Simulation summary

NiPd14Zn (Amm2) / r2SCAN+SOC / spin magnetisation 0.26 T
TiCoNiRh (Pmmm) / r2SCAN+SOC / spin magnetisation 0.39 T
Ni5As (C2/m) / r2SCAN+SOC / spin magnetisation 0.34 T
FeNi4 (I4/m) / r2SCAN+SOC / spin magnetisation 1.26 T; vs experiment: Ni0.8Fe0.2 (alloy, Fm-3m): saturation magnetisation = 1 T (Brillouin light scattering)